DFT results

Within rev-vdW-DF2, HfRe2S3Se2Te (space group Cm, no. 8) is found to have a unit-cell volume of 368.1 Å³, a number of formula units Z of 2 and a volume per atom of 20.45 Å³. Within LDA, Se3Sn2 (space group R-3m, no. 166) is found to have a unit-cell volume (hexagonal axes) of 368.0 Å³ and a number of atoms in the cell of 15. spinel CdGa2O4 (space group Fd-3m) was studied in GFN1-xTB (tight binding), where its volume of the conventional unit cell equals 688.4 Å³, its number of atoms in the cell equals 56 and its volume per atom equals 12.29 Å³. Within MACE-MPA-0 (machine-learned potential), RuV7 (space group Im-3m, no. 229) is found to have a unit cell volume of 216.0 Å³ and a number of formula units Z of 2. Within GGA-PBEsol, Pd3Cu2Sb (space group Cmmm) is found to have a unit cell volume (12 atoms) of 174.2 Å³ and a volume per atom of 14.51 Å³. Within SevenNet-l3i5 (machine-learned potential), Rb2AgF5 (space group P4/mmm) is found to have a cell volume (8 atoms) of 168.5 Å³ and a volume per atom of 21.06 Å³. Within GGA-PBEsol, ScInO3 (space group P63/mmc) is found to have a unit-cell volume (10 atoms) of 127.8 Å³. Within GGA-PBEsol, Fe2GeZr (space group Fm-3m, no. 225) is found to have a cell volume (Z = 4) of 209.2 Å³. trirutile O6Ta2Zn was studied in BLYP, where its unit cell volume equals 218.5 Å³, its number of formula units Z equals 2 and its volume per atom equals 12.14 Å³. Within PET-OMat-S (machine-learned potential), Ru4Cu3Al3 (space group Cm) is found to have a unit-cell volume (20 atoms) of 265.9 Å³. Within HSE06, CsCuMgSe2 (space group Cmme, no. 67) is found to have a volume of the conventional unit cell (Z = 4) of 591.9 Å³ and a volume per atom of 29.59 Å³. Ag3Pt (space group Pm-3m, no. 221) was studied in BLYP, where its volume of the conventional unit cell (4 atoms) equals 73.67 Å³. LiNa2P7 (space group P-1, no. 2) was studied in r²SCAN, where its unit cell volume (Z = 2) equals 467.6 Å³ and its volume per atom equals 23.38 Å³. Within PET-MAD-S 1.6 (machine-learned potential), PbS7SeZn7 (space group P3m1, no. 156) is found to have a unit cell volume (16 atoms) of 340.7 Å³. Within r²SCAN, H6Li2O6Sn (space group P-31m, no. 162) is found to have a unit-cell volume (15 atoms) of 122.7 Å³ and a volume per atom of 8.180 Å³. Within r2SCAN+rVV10, Ga3Sb4V (space group P-43m, no. 215) is found to have a conventional cell volume of 230.7 Å³ and a number of atoms in the cell of 8. Ba3Mn2O8 (space group R-3m, no. 166) was studied in r²SCAN, where its cell volume (hexagonal axes) equals 606.5 Å³ and its number of formula units Z equals 3. At3P (space group R-3, no. 148) was studied in r2SCAN+D3(BJ), where its cell volume (hexagonal axes) equals 984.6 Å³ and its number of atoms in the cell equals 24. Rb2PdS2 (space group Immm) was studied in r2SCAN+rVV10, where its conventional cell volume (10 atoms) equals 258.5 Å³. Within r²SCAN, CaGaSc (space group P4/nmm, no. 129) is found to have a volume of the unit cell of 157.7 Å³ and a number of atoms in the cell of 6. GeSb2Te4 (space group I-4m2, no. 119) was studied in GGA-PBEsol, where its unit cell volume (14 atoms) equals 427.2 Å³. Within r²SCAN, AlCoSi (space group Pnma, no. 62) is found to have a volume of the conventional unit cell of 162.8 Å³, a number of atoms in the cell of 12 and a volume per atom of 13.57 Å³. O2Sr (space group I4/mmm, no. 139) was studied in vdW-DF2, where its conventional cell volume equals 90.36 Å³ and its number of formula units Z equals 2. Within PBEsol+D3(BJ), CdSe2Zn (space group P3m1, no. 156) is found to have a unit cell volume of 97.19 Å³ and a number of atoms in the cell of 4. In2SSe2 (space group P-3m1, no. 164) was studied in LDA, where its unit cell volume equals 118.9 Å³ and its number of formula units Z equals 1. Within optB88-vdW, Li2Se3Sn2 (space group C2/m, no. 12) is found to have a volume of the conventional unit cell (Z = 2) of 356.0 Å³. Within rev-vdW-DF2, B2 CsI is found to have a cell volume of 93.42 Å³, a number of formula units Z of 1 and a volume per atom of 46.71 Å³. Mg3Se2Te (space group Cm, no. 8) was studied in PBEsol+D3(BJ), where its cell volume V equals 335.2 Å³ and its number of formula units Z equals 2. NbSn2Ta3Zr2 (space group Pm, no. 6) was studied in GGA-PBEsol, where its cell volume equals 153.4 Å³ and its number of atoms in the cell equals 8. Within r2SCAN+U, F6NiZn (space group R-3, no. 148) is found to have a unit cell volume (hexagonal axes, 24 atoms) of 265.2 Å³. AsB2P (space group P3m1, no. 156) was studied in GFN1-xTB (tight binding), where its cell volume (4 atoms) equals 50.11 Å³. H2LiO2P (space group C2/m, no. 12) was studied in PBE+D3(BJ), where its cell volume equals 289.5 Å³ and its number of formula units Z equals 4.